compound; symmetry; case; method; remark; result
triclinic Cd1 Mg2 S2 Se4 Zn3; P1, triclinic; -; DFT (PBEsol); -; "m_h* (harmonic average over directions) 0.413 m0; G_VRH 21.07 GPa; Young's modulus (Voigt–Reuss–Hill average) 56.54 GPa; maximum zone-centre phonon frequency ω_max of the modelled cell 346.4 cm⁻¹; ΔE_mix vs. Cmc21 MgCd₂SSe₂ and Cmc21 MgZn₂SSe₂ 3.303 meV per atom; VRH Poisson's ratio 0.342"
R-3m Sb2Te3(0001) on R-3m Sb2Te2Se(0001); -; -; r²SCAN+rVV10; -; "work of separation per unit area 0.33 J m⁻²; shortest distance across the interface 3.94 Å; dipole-induced potential shift at the interface 0.02 eV"
SrRuAsO₆; P3̄1m, trigonal; random substitutional alloy; DFT (r2SCAN); -; mean abs. μ_spin in Ru spheres 1.47 μ_B
rhombohedral La3 Pd2 Pt7; R3̄m, rhombohedral; -; DFT (PBEsol); -; "C33 263.1 GPa; C44 48.15 GPa; VRH Poisson's ratio 0.344; aggregate compressional wave velocity V_P 4.123 km s⁻¹; transverse acoustic velocity v_T in polycrystalline form 2.011 km s⁻¹; Debye temperature (elastic) 253.0 K"
orthorhombic Al1 O22 Sr2 V11; Amm2, orthorhombic; -; r²SCAN+U; -; "shortest Al–O bond length 1.75 Å; shortest V–O bond length 1.83 Å; shortest Sr–O bond length 2.74 Å"
Ni3Cu5; Cmmm; -; PET-OMat-S (machine-learned potential); -; volume per atom 11 Å³ per atom
monoclinic La3 O7 W1; P2₁/m, monoclinic; -; r²SCAN+U; -; net magnetization 0.0 μB/atom
cubic Bi1 Ca1 O6 Ra1 Sc1; F4̄3m, cubic; -; DFT (PBEsol); doubtful; m_h* (harmonic average over directions) 1.184 m0
Tl4CoBr6; Cc; -; r²SCAN+U+rVV10; -; "ΔE_hull 47 meV per atom; crystallographic density D_x 6.08 g/cm3; formation enthalpy with spin-orbit coupling -0.770 eV atom⁻¹"
bixbyite In₂O₃; -; substitutional lithium on the indium site (Li(In)), Wyckoff position 24d at (0.28, 0, 0.25), chemical potential limit that minimizes the defect formation energy; r²SCAN with HSE06 band edges; -; energy of defect formation with the Fermi level at the gap centre 3.22 eV
hexagonal Br3 Cs1 Ni1; P6₃/mmc, hexagonal; -; r²SCAN+U+rVV10; -; "pressure derivative of the band gap -41.6 meV/GPa; calculated band gap volume deformation potential 0.83 eV; calculated hydrostatic deformation potential of the lowest direct gap (dE/d ln V) 0.67 eV; volume scaling exponent of the magnetic moment 0.05; K 19.9 GPa"
La2Rh2Ga; Cmce; -; DFT (r2SCAN); -; ρλ along the worst axis 20.3 ×10⁻¹⁶ Ω m²
monoclinic Ag1 Au6 In2; C2/m, monoclinic; -; SevenNet-l3i5 (machine-learned potential); -; formation energy from the elements -0.1 eV atom⁻¹
orthorhombic Ba1 Pb1; Cmcm, orthorhombic; -; DFT (r2SCAN); -; "elastic shear modulus 15 GPa; elastic modulus (E) 39 GPa"
tetragonal Co4 Ga3 Ti1; I4/mmm, tetragonal; -; DFT (r2SCAN); -; net magnetization 0.0 μB/atom
Ag4Te2SeS5; Amm2; -; r²SCAN+rVV10; -; "reflectivity for light of wavelength 450 nm 37 %; reflectivity for light of wavelength 550 nm 32 %; reflectivity for light of wavelength 633 nm 34 %; reflectivity for light of wavelength 650 nm 35 %"
MgHfO3; R-3; at 300 K; DFT (r2SCAN); -; "median phonon mean free path for heat conduction 80 nm; median v_g (heat carriers) 3.1 km s⁻¹; median phonon scattering time for heat-carrying modes 21 ps"
V₂SnC MAX phase; -; -; DFT (r2SCAN); -; net magnetization 0.0 μB/atom
trigonal Al2 Mg2 S2 Se3; P3̄m1, trigonal; -4.5% uniaxial deformation along [11̄00], cell otherwise fixed; HSE06+D3; -; minimum optical phonon frequency ω_min at the Γ point (imaginary modes negative) 34.73 cm⁻¹
La2Pt8As; P4/mmm; -; DFT (r2SCAN); -; "elastic shear modulus 53 GPa; elastic modulus (E) 144 GPa"
tetragonal ordered Ge₀.₈Si₀.₂; I4/mmm, tetragonal; -; BLYP; -; electronic density of states near the Fermi level (within about 0.2 eV) 0.392 states/eV per atom
triclinic Cs1 Fe1 I4 Rb1; P1̄, triclinic; -; r²SCAN+U+rVV10; -; volume per atom 44 Å³ per atom
CsIn5S8; C2/m; -; DFT (r2SCAN); -; volume per atom 24 Å³ per atom
TiVRuSn; F-43m; -; DFT (r2SCAN); -; formation energy from the elements -0.5 eV atom⁻¹
tetragonal Au1 Ba1 Ga2 Pd1; P4/nmm, tetragonal; -; DFT (r2SCAN); -; "unscreened Drude plasma energy 4.46 eV; smallest principal Drude plasma energy ħω_p 2.86 eV; first (lowest) plasmon energy 11.03 eV; plasmonic FOM (−Re ε/Im ε) at 633 nm 0.84; solar absorptance α_s (opaque) 33 %; visible transmittance T_vis at a film thickness of 10 nm 34 %"
hexagonal Al1 Cu1 Hf4 N2; P6̄m2, hexagonal; -; DFT (r2SCAN); -; "avg. Bader vol. (Hf) 14.0 Å3; avg. Bader vol. (Cu) 20.5 Å3; avg. Bader vol. (Al) 22.0 Å3; avg. Bader vol. (N) 11.7 Å3"
hexagonal Ba3 Ir2 O9 Sm1; P6₃/mmc, hexagonal; -; DFT (r2SCAN); -; "Ba 5d partial density of states at the Fermi level per eV per Ba atom 0.045; Sm 5d partial density of states at the Fermi level per eV per Sm atom 0.020; Ir 5d partial density of states at the Fermi level per eV per Ir atom 1.03; O 2p partial density of states at the Fermi level per eV per O atom 0.21"
tetragonal As1 Ga3 Pt4 Sr2; P4̄m2, tetragonal; -; DFT (r2SCAN); -; volume per atom 20 Å³ per atom
rhombohedral Au2 Ga2 Pt3; R3̄m, rhombohedral; -; DFT (r2SCAN); metallic, and in good metals electrons carry most of the heat; "Pugh ratio (K/G) 6.48; P-wave velocity V_P 3.50 km s⁻¹; v_t 1.25 km s⁻¹; mean acoustic wave velocity 1.42 km s⁻¹; Debye temperature (Θ_D) 166 K; minimal lattice thermal conductivity (k_min) 0.51 W/mK"
rhombohedral ordered Mg₀.₅Hg₀.₅Te; R3̄m, rhombohedral; -; hybrid DFT (HSE06); -; "calculated direct band gap 1.63 eV; calculated band gap with SOC 1.06 eV"
GeAs2O4; P21/c; Ga on Ge's site; DD-RSH-CAM; -; "(+/0) charge transition level above the VBM 2.38 eV; (+/0) charge transition level below the CBM 2.61 eV; (0/−) charge transition level above the VBM 2.59 eV; (0/−) charge transition level below the CBM 2.41 eV"
CsC2N2I3; Pmmn; -; r²SCAN+rVV10; -; "elastic stiffness C11 16.0 GPa; elastic stiffness C12 3.2 GPa; elastic stiffness C13 5.8 GPa; elastic stiffness C22 27.8 GPa; elastic stiffness C23 12.6 GPa; elastic stiffness C33 15.8 GPa"